Y3VO6 (yttrium vanadium oxide) in R-3 was studied in r2SCAN+U+rVV10, where its 4-phonon to total scattering rate ratio τ_4ph⁻¹/τ_tot⁻¹ for heat-carrying modes (phonon BTE, r2SCAN+U, 300 K) equals 2.0 % and its phonon mean free path at 50% cumulative lattice thermal conductivity at 300 K (BTE, r2SCAN+U) equals 28.9 nm. CrO8RbTiV2 in Cm (temperature: 300) was studied in r2SCAN+U, where its 4-phonon to total scattering rate ratio τ_4ph⁻¹/τ_tot⁻¹ for heat-carrying modes (phonon BTE, r2SCAN+U, 300 K) equals 8.3 % and its phonon mean free path at 50% cumulative lattice thermal conductivity at 300 K (BTE, r2SCAN+U) equals 41.8 nm.